DFT results

With r²SCAN, we obtain for Y3Ga5O12 (YGG) (Ia-3d, cubic) an averaged Y self-IFC of 217 N/m, an averaged Ga self-IFC of 335 N/m and an averaged O self-IFC of 223 N/m.
With r²SCAN, we obtain for Cu2ZnSiSe4 (Pmn21) an averaged Cu self-IFC of 67 N/m, an averaged Zn self-IFC of 90 N/m, an averaged Si self-IFC of 222 N/m and an averaged Se self-IFC of 150 N/m.
Calculations on tetragonal dimagnesium cobalt pentahydride with r²SCAN yield an averaged Mg self-IFC of 83 N/m, an averaged Co self-IFC of 443 N/m and an averaged H self-IFC of 93 N/m.
Calculations on Sc2S3 (discandium trisulfide) (C2/c, monoclinic) with r²SCAN yield an averaged Sc self-IFC of 134 N/m and an averaged S self-IFC of 118 N/m.
Calculations on CaMn3O(PO4)3 (P21/m, monoclinic) with r2SCAN+U yield an averaged Ca self-IFC of 99 N/m, an averaged Mn self-IFC of 305 N/m, an averaged P self-IFC of 992 N/m and an averaged O self-IFC of 335 N/m.
With r2SCAN+rVV10, we obtain for Sr2CaTe3 (Immm, orthorhombic) an averaged Sr self-IFC of 69 N/m, an averaged Ca self-IFC of 53 N/m and an averaged Te self-IFC of 69 N/m.
Calculations on Li4SrBi2 (R-3m) with r²SCAN yield an averaged Li self-IFC of 34 N/m, an averaged Sr self-IFC of 50 N/m and an averaged Bi self-IFC of 69 N/m.
With r2SCAN+U, we obtain for FeV3O8 (Cm, monoclinic) an averaged Fe self-IFC of 261 N/m, an averaged V self-IFC of 445 N/m and an averaged O self-IFC of 225 N/m.
Calculations on RbV(SO4)2 (R-3) with r2SCAN+U yield an averaged Rb self-IFC of 31 N/m, an averaged V self-IFC of 326 N/m, an averaged S self-IFC of 1208 N/m and an averaged O self-IFC of 366 N/m.
Calculations on CaZnSi2N4 (I-4, tetragonal) with r²SCAN yield an averaged Ca self-IFC of 184 N/m, an averaged Zn self-IFC of 105 N/m, an averaged Si self-IFC of 540 N/m and an averaged N self-IFC of 345 N/m.
With r2SCAN+rVV10, we obtain for AgMn2InTe4 (I-42m) an averaged Ag self-IFC of 52 N/m, an averaged Mn self-IFC of 90 N/m, an averaged In self-IFC of 115 N/m and an averaged Te self-IFC of 107 N/m.
With r²SCAN, we obtain for RbSc(SeO3)2 (P63mc, hexagonal) an averaged Rb self-IFC of 37 N/m, an averaged Sc self-IFC of 238 N/m, an averaged Se self-IFC of 565 N/m and an averaged O self-IFC of 223 N/m.
Calculations on SrGaSn (P63/mmc, hexagonal) with r²SCAN yield an averaged Sr self-IFC of 66 N/m, an averaged Ga self-IFC of 88 N/m and an averaged Sn self-IFC of 93 N/m.
With r2SCAN+rVV10, we obtain for ordered Cd0.5Zn0.5Te0.5Se0.5 (Cc, monoclinic) an averaged Cd self-IFC of 84 N/m, an averaged Zn self-IFC of 90 N/m, an averaged Te self-IFC of 120 N/m and an averaged Se self-IFC of 124 N/m.
With r²SCAN, we obtain for RbLiTeO3·2H2O (P1) an averaged Rb self-IFC of 29 N/m, an averaged Li self-IFC of 82 N/m, an averaged H self-IFC of 236 N/m, an averaged Te self-IFC of 550 N/m and an averaged O self-IFC of 322 N/m.
With r2SCAN+rVV10, we obtain for ordered BiSbTe1.5Se1.5 (R3m, rhombohedral) an averaged Bi self-IFC of 81 N/m, an averaged Sb self-IFC of 76 N/m, an averaged Te self-IFC of 78 N/m and an averaged Se self-IFC of 63 N/m.
Calculations on MnFeGaO4 (Imma, orthorhombic) with r2SCAN+U yield an averaged Mn self-IFC of 178 N/m, an averaged Fe self-IFC of 243 N/m, an averaged Ga self-IFC of 256 N/m and an averaged O self-IFC of 201 N/m.
Calculations on YWN3 (Pm, monoclinic) with r²SCAN yield an averaged Y self-IFC of 226 N/m, an averaged W self-IFC of 632 N/m and an averaged N self-IFC of 276 N/m.
Calculations on CrW3S8 (P-6m2, hexagonal) with r2SCAN+rVV10 yield an averaged Cr self-IFC of 261 N/m, an averaged W self-IFC of 450 N/m and an averaged S self-IFC of 212 N/m.
With r2SCAN+U, we obtain for AgNiInF6 (P-31c, trigonal) an averaged Ag self-IFC of 52 N/m, an averaged Ni self-IFC of 237 N/m, an averaged In self-IFC of 341 N/m and an averaged F self-IFC of 113 N/m.
With r²SCAN, we obtain for Mn3Pd20P6 (Fm-3m, cubic) an averaged Mn self-IFC of 46 N/m, an averaged Pd self-IFC of 124 N/m and an averaged P self-IFC of 181 N/m.
With r²SCAN, we obtain for CuTiO3 (copper(II) titanate) (P-1, triclinic) an averaged Cu self-IFC of 197 N/m, an averaged Ti self-IFC of 346 N/m and an averaged O self-IFC of 211 N/m.
Calculations on SbTe (P-3m1) with r2SCAN+rVV10 yield an averaged Sb self-IFC of 74 N/m and an averaged Te self-IFC of 65 N/m.
With r2SCAN+rVV10, we obtain for BaP15 (P-1, triclinic) an averaged Ba self-IFC of 60 N/m and an averaged P self-IFC of 172 N/m.